According to r2SCAN, barium gold fluoride (BaAu2F8) (I422) has an elastic constant (C11) of 31.2 GPa, an elastic constant (C12) of 20.5 GPa, an elastic constant (C13) of 23.9 GPa, an elastic constant (C33) of 52.8 GPa, an elastic constant (C44) of 11.5 GPa and an elastic constant (C66) of 11.8 GPa.
At the r²SCAN+rVV10 level, Li3VO4·8H2O (P1) shows a bulk over shear modulus of 3.07, a longitudinal sound speed of 6.01 km/s, a transverse sound speed of 2.86 km/s, a mean sound speed of 3.22 km/s, a Debye temperature of 469 K and a minimum lattice thermal conductivity of 1.6 W/(m K).
According to r2SCAN, Cu2GeSe2S (Imm2) has a shear modulus of 29.9 GPa, a Young's modulus of 78.6 GPa, a Poisson ratio of 0.32, a density of 5.27 g/cm³, a hydrostatic bulk modulus of 71.3 GPa and a universal anisotropy index of 1.0.
According to r2SCAN, the Ca-Ga-Sn compound Ca4GaSn3 (Pmm2) (remark: metallic, and in good metals electrons carry most of the heat) has a bulk over shear modulus of 1.45, a longitudinal sound speed of 4.41 km/s, a transverse sound speed of 2.64 km/s, a mean sound speed of 2.93 km/s, a Debye temperature of 282 K and a minimum lattice thermal conductivity of 0.57 W/(m K).
At the r²SCAN+rVV10 level, P4/mmm MnPt(101) on P21/c MoO2(010) shows a work of separation of 1.54 J/m², a shortest distance across of 1.94 Å and a contact potential of -1.17 eV.
At the r²SCAN+D3(BJ) level, Sb4As2TeS3 (Cm) (-1.6% uniaxial strain along [010]) shows a volume of 26.0 Å³/atom.
At the r2SCAN level, lanthanum tin germanide (La2Sn5Ge) (I4mm) shows a reflectance (450 nm) of 65 %, a reflectance (550 nm) of 67 %, a reflectance (633 nm) of 67 % and a reflectance (650 nm) of 67 %.
According to r2SCAN, the Ti-Nb-Sn compound Ti3NbSn2 (Cmmm) has a plasma frequency of 2.81 eV, a rms Fermi velocity of 3.09 ×10⁵ m/s, a resistivity times mean free path of 20.1 ×10⁻¹⁶ Ω m², a lowest plasma frequency of 2.59 eV, a highest plasma frequency of 3.05 eV and a resistivity times mean free path along best axis of 17.8 ×10⁻¹⁶ Ω m².